Simulation summary

In experiments on LiCoO2 (R-3m), the density is 5.1 g/cm³.
Task: estimate the HSE06 result for LT-LiCoO₂.
Answer: calculated smallest direct gap 4.39 eV and D_calc 5.18 g/cm3

Task: estimate the HSE06 result for AgAuI2 (I-42d).
Answer: calculated smallest direct gap 1.52 eV

Q: What does HSE06 give for WOBr4 (I4)?
A: The calculated smallest direct gap is 1.81 eV and the calculated SOC-corrected band gap is 1.58 eV.

Task: estimate the HSE06 result for Bi1 F6 K3 (Fm3̄m, cubic).
Answer: calculated smallest direct gap 6.00 eV